DFT results

* Ta2W3CN4 [P3m1]: r2SCAN room-temperature resistivity 57 μΩ-cm
* SrRh4P3 [P4/mmm]: r2SCAN room-temperature resistivity 21 μΩ-cm